DFT results

## LiMg2Be2B (space group R-3m)
DFT (r2SCAN) results
conventional cell volume (hexagonal axes, Z = 6): 533.2 Å³

## orthorhombic Ba2Y2O5 (space group Ima2)
DFT (r2SCAN) results
conventional cell volume (Z = 4): 668.1 Å³

## tetragonal RbKZrCl6 (space group I-4)
LAK results
conventional cell volume (Z = 2): 509.7 Å³

## trigonal MgCdSnS3 (space group P3m1)
hybrid DFT (HSE06) results
conventional cell volume (6 atoms): 125.3 Å³

## monoclinic copper germanium sulfide (space group Cc)
DFT (r2SCAN) results
conventional cell volume (Z = 4): 438.6 Å³

## hexagonal ordered In0.5Ga0.5S (space group P-6m2)
PET-OMat-S+D3(BJ) (machine-learned potential) results
conventional cell volume: 190.7 Å³
number of atoms in the cell: 8
volume per atom: 23.83 Å³

## hexagonal ScZrS2 (space group P6_3/mmc)
r2SCAN+rVV10 results
conventional cell volume: 141.9 Å³
number of formula units Z: 2
volume per atom: 17.74 Å³

## tetragonal Mo3Si4 (space group I4/mmm)
DFT (r2SCAN) results
conventional cell volume: 191.5 Å³
number of formula units Z: 2

## anatase titanium dioxide
DFT (PBE) results
conventional cell volume (12 atoms): 140.4 Å³

## orthorhombic V4WFe (space group Cmmm)
DFT (r2SCAN) results
conventional cell volume: 156.5 Å³
number of atoms in the cell: 12

## TiRuO4 (space group Pmn21)
DFT (PBEsol) results
conventional cell volume: 124.4 Å³
number of formula units Z: 2

## monoclinic PdPtTi2 (space group Pm)
DFT (PBEsol) results
conventional cell volume (Z = 1): 60.37 Å³